Simulation summary

ZrCoGa in P-62m; r2SCAN, harmonic; ω_max (r2SCAN): 257 1/cm; r2SCAN frequency of the softest cell-doubling mode (imaginary shown as negative): 74 1/cm; ω_upper/ω_lower of the lowest phonon gap (r2SCAN, 1 if none): 1; r2SCAN harmonic volumetric specific heat at 298 K: 2.515 MJ/(m³·K)
brenkite (Ca₂(CO₃)F₂); r2SCAN, harmonic; ω_max (r2SCAN): 1569 1/cm; r2SCAN frequency of the softest cell-doubling mode (imaginary shown as negative): 23 1/cm; ω_upper/ω_lower of the lowest phonon gap (r2SCAN, 1 if none): 1.6